First-principles data

We ran r2SCAN+rVV10 on Se39Sb31Ge23P7 glass (remark: a learned potential made the glass) and found that its vibrational entropy (300 K) is 4.99 k_B per atom and its zero-point vibrational energy (ZPVE) is 25.5 meV/atom.
When tetragonal Pd4HgF12 in I4/mmm, no. 139 is calculated with DFT (r2SCAN), the E above hull is 36 meV/atom, the cohesive energy per atom is 3.06 eV/atom, the density of states at the Fermi energy is 0.09 per eV per atom, the bare linear specific-heat coefficient γb is 3.7 mJ/(mol K²), the theoretical density is 5.50 g/cm³ and the ΔEf with SOC is -1.445 eV/atom.
When RuSi2Al6 in P-62m is calculated with PBEsol+DMFT, the Sommerfeld coefficient is 5.940 mJ/(mol K²).
When tetragonal AlNi6Si in P4/mmm, no. 123 is calculated with DFT (r2SCAN), the E above hull is 42 meV/atom, the cohesive energy per atom is 4.91 eV/atom, the density of states at the Fermi energy is 0.63 per eV per atom, the bare linear specific-heat coefficient γb is 11.84 mJ/(mol K²) and the theoretical density is 7.88 g/cm³.
We ran DFT (r2SCAN) on rhombohedral Sn2Au4Y in R-3m, no. 166 and found that its E above hull is 91 meV/atom, its cohesive energy per atom is 3.87 eV/atom, its density of states at the Fermi energy is 0.43 per eV per atom, its bare linear specific-heat coefficient γb is 7.07 mJ/(mol K²), its theoretical density is 11.99 g/cm³ and its ΔEf with SOC is -0.395 eV/atom.
We ran DFT (r2SCAN) on perovskite CaRbH3 and found that its molar heat capacity at constant volume at 50 K is 25.5 J/(mol K), its molar heat capacity at constant volume at 100 K is 44.0 J/(mol K), its molar heat capacity at constant volume at 200 K is 67.5 J/(mol K), its molar heat capacity at constant volume at 298 K is 83.0 J/(mol K), its molar heat capacity at constant volume at 600 K is 107.0 J/(mol K) and its molar heat capacity at constant volume at 1000 K is 117.0 J/(mol K).
We ran DFT (r2SCAN) on glassy W57B31Mo12 (remark: a learned potential made the glass) and found that its vibrational entropy (300 K) is 3.30 k_B per atom and its zero-point vibrational energy (ZPVE) is 50.4 meV/atom.
We ran DFT (r2SCAN) on Y5Ni2Au2 in Cmce and found that its E above hull is 58 meV/atom, its cohesive energy per atom is 4.64 eV/atom, its density of states at the Fermi energy is 0.68 per eV per atom, its bare linear specific-heat coefficient γb is 14.40 mJ/(mol K²), its theoretical density is 7.59 g/cm³ and its ΔEf with SOC is -0.574 eV/atom.
We ran PBEsol+DMFT on tetragonal PtNiFe6N2 in P4/mmm, no. 123 (P4/mmm atomic arrangement with 33% mixed pairs) and found that its Sommerfeld coefficient is 201.8 mJ/(mol K²).
We ran r2SCAN+rVV10 on triclinic YPSe3S in P-1, no. 2 and found that its phonon contribution to the entropy (T = 50 K) is 30.6 J/(mol K), its phonon contribution to the entropy (T = 100 K) is 78.0 J/(mol K), its phonon contribution to the entropy (T = 200 K) is 152.4 J/(mol K), its phonon contribution to the entropy (T = 298 K) is 204.0 J/(mol K), its phonon contribution to the entropy (T = 600 K) is 303.0 J/(mol K) and its phonon contribution to the entropy (T = 1000 K) is 378.0 J/(mol K).
When hexagonal Cr5Si3B in P63/mcm, no. 193 is calculated with DFT (r2SCAN), the E above hull is 35 meV/atom, the cohesive energy per atom is 4.42 eV/atom, the density of states at the Fermi energy is 0.58 per eV per atom, the bare linear specific-heat coefficient γb is 12.33 mJ/(mol K²) and the theoretical density is 5.93 g/cm³.
We ran r2SCAN, harmonic on cubic Co2P in Fm-3m, no. 225 and found that its upper-to-lower edge frequency ratio of the lowest phonon band gap (r2SCAN, 1 if no gap) is 1.29, its DFT-r2SCAN zero point energy is 54.1 meV/atom and its vibrational entropy S_vib at 298 K (r2SCAN) is 61.2 J/(mol K). In experiments on Co2P (rhomb, Pnma), the standard entropy is 77.4 J/(mol K) (298 K).